Simulation summary

* SrAu4Ga2Al [R-3m]: r²SCAN (remark: elastically unstable) single-crystal elastic constant C11 128 GPa, single-crystal elastic constant C12 76.9 GPa, single-crystal elastic constant C13 52.1 GPa, single-crystal elastic constant C33 89.3 GPa, single-crystal elastic constant C44 -1.0 GPa, single-crystal elastic constant C14 -0.9 GPa
* YCu2 [Imma]: r²SCAN single-crystal elastic constant C11 135 GPa, single-crystal elastic constant C12 64.3 GPa, single-crystal elastic constant C13 94.8 GPa, single-crystal elastic constant C22 110 GPa, single-crystal elastic constant C23 60.9 GPa, single-crystal elastic constant C33 123 GPa